First-principles data

Task: estimate the BEEF-vdW result for Li1 Na1 O2 (P-6m2).
Answer: unit-cell volume (4 atoms) 45.96 Å³

Q: What does r2SCAN+rVV10 give for NaLiTl2Se4 (I-4)?
A: The unit-cell volume is 467.5 Å³, the number of formula units Z is 2 and the volume per atom is 29.22 Å³.

Task: estimate the GGA-PBEsol result for ThMn2Si2 (I4/mmm) (remark: not the ground state).
Answer: unit-cell volume 160.1 Å³ and number of atoms in the cell 10

Q: What does DFT-LDA give for Al2 N1 P1 (P3m1)?
A: The unit-cell volume is 58.59 Å³ and the number of formula units Z is 1.

Q: What does r²SCAN give for In1 Rh1 Zn2 (I4/mmm)?
A: The unit-cell volume is 123.1 Å³ and the number of atoms in the cell is 8.

Q: What does PET-OMat-S (machine-learned potential) give for Ni2Ag2Sn3 (Amm2)?
A: The unit-cell volume is 273.4 Å³ and the number of atoms in the cell is 14.

Q: What does r²SCAN give for Co1 Rh3 Si8 (Pm-3m)?
A: The unit-cell volume (12 atoms) is 172.1 Å³.

Task: estimate the GGA-PBEsol result for Na3 Rb5 S4 (Pm).
Answer: unit-cell volume 357.9 Å³, number of formula units Z 1 and volume per atom 29.83 Å³

Q: What does r²SCAN give for Ba2 Hf1 O6 Ti1 (Fm-3m)?
A: The unit-cell volume is 544.4 Å³ and the number of formula units Z is 4.

Task: estimate the r2SCAN+rVV10 result for mercury(II) hydroxide fluoride (Hg(OH)F) (R3m).
Answer: unit-cell volume (hexagonal axes) 161.2 Å³, number of atoms in the cell 12 and volume per atom 13.43 Å³

Q: What does GGA-PBEsol give for In2 N5 Sc3 (I4/mmm)?
A: The unit-cell volume is 235.3 Å³ and the number of atoms in the cell is 20.

Task: estimate the GGA-PBEsol result for In1 N2 Sc1 (P3m1).
Answer: unit-cell volume (4 atoms) 59.12 Å³ and volume per atom 14.78 Å³

Q: What does r²SCAN give for Ag1 Mg5 Pd4 (P4/mmm)?
A: The unit-cell volume (Z = 1) is 161.7 Å³.

Q: What does DFT-LDA give for InGaSSe2 (Cc)?
A: The unit-cell volume is 578.1 Å³ and the number of formula units Z is 4.

Task: estimate the PET-OMAD-S (machine-learned potential) result for CaZn2P2 (P-3m1).
Answer: unit-cell volume 92.51 Å³ and number of atoms in the cell 5

Task: estimate the r²SCAN result for CeRu2P2 (I4/mmm).
Answer: unit-cell volume 160.2 Å³ and number of atoms in the cell 10